Formula, Symmetry, Theory, Result
ErCoGa, Pnma, r2SCAN+rVV10, volume of the conventional unit cell 207.0 Å³; number of formula units Z 4
Ca3Mo2O7, Cc, r2SCAN+U+rVV10, volume of the conventional unit cell (48 atoms) 604.8 Å³
Bi2Na, Fd-3m, LDA, volume of the conventional unit cell (24 atoms) 778.7 Å³
AgAuF6, R-3, SevenNet-l3i5+D3(BJ) (machine-learned potential), "volume of the conventional unit cell (hexagonal axes, Z = 3) 363.9 Å³; volume per atom 15.16 Å³"
SrPtGe2, R-3m, r2SCAN+rVV10, "volume of the conventional unit cell (hexagonal axes, Z = 3) 259.7 Å³"
InIr2Sc, Fm-3m, SevenNet-0 (machine-learned potential), volume of the conventional unit cell (16 atoms) 270.7 Å³
RuN3F2, P-1, r2SCAN+rVV10, volume of the conventional unit cell (Z = 2) 177.8 Å³
AsSb3SeTe5, Cm, PBE+D3(BJ), volume of the conventional unit cell 583.4 Å³; number of atoms in the cell 20; volume per atom 29.17 Å³
ordered Si0.5Ge0.5O2, P1, GGA-PBEsol, volume of the conventional unit cell 186.9 Å³; number of atoms in the cell 12
Ga3Ge4Pt4, P63mc, LDA, volume of the conventional unit cell (22 atoms) 374.9 Å³
TiNiB4, Cmmm, r²SCAN, volume of the conventional unit cell 196.2 Å³; number of atoms in the cell 24
AsNbO4, Cmcm, GGA-PBE, volume of the conventional unit cell 330.5 Å³; number of atoms in the cell 24; volume per atom 13.77 Å³
Fe3Li5O8, C2/m, r2SCAN+U, volume of the conventional unit cell (Z = 2) 276.5 Å³
FrAg4Br5, Immm, HSE, volume of the conventional unit cell 620.2 Å³; number of formula units Z 2; volume per atom 31.01 Å³
BaGa3Mg, I4mm, HSE, volume of the conventional unit cell 242.5 Å³; number of formula units Z 2
actinium oxyiodide (AcOI), P4/nmm, r2SCAN+rVV10, volume of the conventional unit cell 167.0 Å³; number of formula units Z 2; volume per atom 27.84 Å³
Bi2SnTe4, R-3m, r2SCAN+rVV10, volume of the conventional unit cell (hexagonal axes) 714.8 Å³; number of atoms in the cell 21
CN5Nb6, P2/m, revPBE, volume of the conventional unit cell 132.8 Å³; number of formula units Z 1
AsAu3, Pm-3m, SCAN, volume of the conventional unit cell (4 atoms) 69.80 Å³
As6BiGa7, I-4m2, GGA-PBEsol, volume of the conventional unit cell (28 atoms) 667.1 Å³; volume per atom 23.83 Å³
γ-Co2Zn11, -, r²SCAN, volume of the conventional unit cell (Z = 4) 690.0 Å³
CuIO6Sr, P-31m, GGA-PBEsol, volume of the conventional unit cell (18 atoms) 254.8 Å³
Cu2InRh, P4/mmm, r²SCAN, volume of the conventional unit cell 56.73 Å³; number of formula units Z 1
Cs4F7Li3, C2, r²SCAN, volume of the conventional unit cell (56 atoms) 1133 Å³
BiCa2O6Sc, P21/c, HSE, volume of the conventional unit cell (Z = 2) 255.6 Å³
ordered In0.5Ga0.5S0.5Se0.5, P3m1, PET-MAD-S 1.6+D3(BJ) (machine-learned potential), volume of the conventional unit cell (8 atoms) 202.6 Å³
BiKSbZn, I4/mmm, r²SCAN, volume of the conventional unit cell (Z = 4) 517.9 Å³; volume per atom 32.37 Å³
indium dibromide (InBr2), Pnna, GGA-PBEsol, volume of the conventional unit cell 827.8 Å³; number of formula units Z 8
manganese(VI) oxide (MnO3), P4/mmm, r2SCAN+U, volume of the conventional unit cell (4 atoms) 49.44 Å³
COTc3, P-3m1, r²SCAN, volume of the conventional unit cell 116.5 Å³; number of atoms in the cell 10; volume per atom 11.65 Å³
ordered Zn3In0.25Ga1.75, R-3m, r²SCAN, "volume of the conventional unit cell (hexagonal axes, 60 atoms) 1023 Å³"
Hf2S3Se3Zr, P3m1, HSE06+D3, volume of the conventional unit cell (9 atoms) 218.8 Å³